RuPt in P4/mmm / r²SCAN / cell volume V (Z = 1): 28.70 Å³
ScYAl<sub>2</sub>N<sub>4</sub> in P2/m / MACE-MPA-0+D3(BJ) (machine-learned potential) / volume of the conventional unit cell (8 atoms): 83.86 Å³
Mo2SSeTe2 in R3m / rVV10 / cell volume (hexagonal axes): 411.5 Å³ / number of atoms in the cell: 18
Ga<sub>4</sub>AlBN<sub>6</sub> in Cm / GGA-PBEsol / volume of the unit cell: 245.7 Å³ / number of atoms in the cell: 24
Ti<sub>2</sub>Ag<sub>3</sub> in I4/mmm / HSE / unit cell volume: 174.0 Å³ / number of formula units Z: 2
YScTa<sub>2</sub>O<sub>8</sub> in C2 / MACE-MPA-0 (machine-learned potential) / volume of the conventional unit cell: 288.1 Å³ / number of atoms in the cell: 24
Nb2VBi in P4/mmm / GGA-PBEsol / unit-cell volume: 72.72 Å³ / number of atoms in the cell: 4 / volume per atom: 18.18 Å³
Li3SrCuN2 in Imma / r²SCAN / conventional cell volume: 383.9 Å³ / number of formula units Z: 4 / volume per atom: 13.71 Å³
Cu2(OH)3Cl in Pnma / r2SCAN+U / cell volume V: 376.9 Å³ / number of atoms in the cell: 36
W<sub>4</sub>Re in C2/m / EAM (force field) / conventional cell volume: 151.5 Å³ / number of atoms in the cell: 10
K4Na2Al2As3P in Cm / GGA-PBE / unit cell volume: 658.3 Å³ / number of formula units Z: 2 / volume per atom: 27.43 Å³
Ga2H2IBr3 in P3m1 / r2SCAN+D3(BJ) / unit cell volume (8 atoms): 162.6 Å³ / volume per atom: 20.33 Å³
yttrium diselenide in P2<sub>1</sub>/c / r²SCAN / unit cell volume (Z = 4): 279.1 Å³ / volume per atom: 23.26 Å³
CaHfN<sub>2</sub> in I4<sub>1</sub>/amd / r²SCAN / volume of the conventional unit cell: 205.8 Å³ / number of atoms in the cell: 16
SrCuZnF<sub>7</sub> in P2<sub>1</sub>/c / r²SCAN / cell volume: 502.8 Å³ / number of atoms in the cell: 40
RuMoN<sub>2</sub> in R-3m / PET-MAD-S 1.6 (machine-learned potential) / conventional cell volume (hexagonal axes): 118.0 Å³ / number of atoms in the cell: 12
CaAgIn4 in Cmcm / r²SCAN / cell volume (Z = 4): 594.5 Å³
TaIrCo in P6<sub>3</sub>/mmc / HSE / volume of the unit cell (Z = 2): 81.81 Å³
CsYNiF<sub>6</sub> in Imma / PBE+U / conventional cell volume: 677.9 Å³ / number of formula units Z: 4
Co<sub>3</sub>Au in Pm-3m / GGA-PBE / unit-cell volume (4 atoms): 50.75 Å³
SrBeSbH in P3m1 / r2SCAN+D3(BJ)-ATM / cell volume V: 75.42 Å³ / number of atoms in the cell: 4
Sn5C4Ge in R3m / PET-MAD-S 1.6 (machine-learned potential) / unit cell volume (hexagonal axes, 30 atoms): 541.5 Å³
ScYO<sub>3</sub> in P6<sub>3</sub>/mmc / PET-MAD-S 1.6 (machine-learned potential) / volume of the unit cell (Z = 2): 140.6 Å³
C14 zirconium dialuminide / GGA-PBEsol / unit cell volume (12 atoms): 208.1 Å³
tetragonal SmAg₂Ge₂ in I4/mmm / GGA-PBEsol / cell volume V: 198.3 Å³ / number of atoms in the cell: 10 / volume per atom: 19.83 Å³
TiPt3 in I4/mmm / HSE12s / unit cell volume: 119.2 Å³ / number of formula units Z: 2
RbLiGeF6 in P312 / PET-MAD-S 1.6 (machine-learned potential) / unit cell volume: 138.2 Å³ / number of atoms in the cell: 9
Pb<sub>4</sub>S<sub>3</sub>Se in P4/mmm / r²SCAN / cell volume V: 219.1 Å³ / number of formula units Z: 1
Rb<sub>2</sub>TaNbO<sub>6</sub> in R3m / r2SCANh / unit cell volume (hexagonal axes): 401.4 Å³ / number of atoms in the cell: 30 / volume per atom: 13.38 Å³
holmium orthovanadate in I4<sub>1</sub>/amd / r²SCAN / unit cell volume (24 atoms): 314.2 Å³ / volume per atom: 13.09 Å³
HfTi4Se10 in P-3m1 / optB88-vdW / volume of the conventional unit cell: 345.6 Å³ / number of formula units Z: 1 / volume per atom: 23.04 Å³
Ta<sub>11</sub>W<sub>3</sub>Pt<sub>2</sub>Se<sub>2</sub> in P4mm / r2SCAN+rVV10 / unit cell volume: 315.2 Å³ / number of formula units Z: 1